DFT results

According to DFT-r2SCAN, cubic ScPd3Be (Pm-3m) has a unit cell volume of 76.05 Å³ and a number of formula units Z of 1. According to r2SCAN+D3(BJ), tetragonal MgTiSe3 (P4mm) has a unit cell volume of 142.6 Å³, a number of atoms in the cell of 5 and a volume per atom of 28.53 Å³. According to DFT-r2SCAN, LaRh3Sb2 (Pnma) has a unit cell volume (Z = 4) of 491.0 Å³. According to HSEsol, hexagonal RbCdP (P63/mmc) has a unit cell volume of 175.3 Å³ and a number of formula units Z of 2. According to DFT-r2SCAN, monoclinic TiV3C2As2 (Cm) has a unit cell volume (16 atoms) of 193.7 Å³. At the PET-OMAD-S+D3(BJ) (machine-learned potential) level, Ga2TeSe2 (Cm) shows a unit cell volume of 491.7 Å³ and a number of formula units Z of 4. At the PET-OMat-S (machine-learned potential) level, tetragonal InGa2 (I4/mmm) shows a unit cell volume of 132.9 Å³, a number of formula units Z of 2 and a volume per atom of 22.16 Å³. At the r2SCAN+D3(BJ)-ATM+SOC level, trigonal MgCd3Hg2Se6 (P3m1) shows a unit cell volume (12 atoms) of 338.4 Å³. According to DFT-r2SCAN, tetragonal BaSrLa2Cu2B2O10 (P4) has a unit cell volume (18 atoms) of 230.7 Å³. At the DFT-PBEsol level, wurtzite AlAs (P63mc) shows a unit cell volume (4 atoms) of 91.84 Å³. According to optB86b-vdW, rhombohedral Cu4Ni2Sn3Sb3 (R32) has a unit cell volume (hexagonal axes, Z = 3) of 664.2 Å³. At the DFT-PBEsol level, K3AsS4 (I-43m) shows a unit cell volume of 436.5 Å³ and a number of atoms in the cell of 16. At the r2SCAN+rVV10 level, orthorhombic Fe3Pt2Ga (Cmmm) shows a unit cell volume of 161.4 Å³ and a number of formula units Z of 2. At the r2SCAN+U level, monoclinic MnGaO3 (Cc) shows a unit cell volume of 200.6 Å³ and a number of formula units Z of 4. According to vdW-DF-cx, orthorhombic YPtAg (Cmcm) has a unit cell volume of 238.8 Å³ and a number of formula units Z of 4. According to DFT-r2SCAN, Ag7CmTiV7O8F32 (P1) has a unit cell volume of 729.1 Å³ and a number of atoms in the cell of 56. At the SevenNet-0+D3(BJ) (machine-learned potential) level, monoclinic C7H4Br2S (P21/m) (remark: doubtful: it relaxed to a cell whose proportions differ from the given one's by over 8%) shows a unit cell volume (28 atoms) of 400.0 Å³ and a volume per atom of 14.29 Å³. According to PET-OMAD-S (machine-learned potential), monoclinic Ga2AlInAs2Sb2 (C2/m) has a unit cell volume of 881.0 Å³, a number of formula units Z of 4 and a volume per atom of 27.53 Å³. According to DFT-r2SCAN, PdAuCu2Sn2 (Imma) has a unit cell volume (Z = 4) of 418.9 Å³. At the DFT-HSE06 level, IrAg5 (Cmmm) shows a unit cell volume (Z = 2) of 202.5 Å³. According to DFT-r2SCAN, monoclinic CaAl2O4 (P21/m) has a unit cell volume (14 atoms) of 144.2 Å³. According to MACE-MPA-0 (machine-learned potential), orthorhombic Sr2SnTiO6 (Pmm2) has a unit cell volume (Z = 1) of 131.3 Å³. At the r2SCAN+rVV10 level, triclinic PbGa2SiS6 (P1) shows a unit cell volume of 229.7 Å³ and a number of atoms in the cell of 10. At the DFT-r2SCAN level, rhombohedral CsTe2Se6 (R-3m) shows a unit cell volume (hexagonal axes, 54 atoms) of 1934 Å³ and a volume per atom of 35.81 Å³.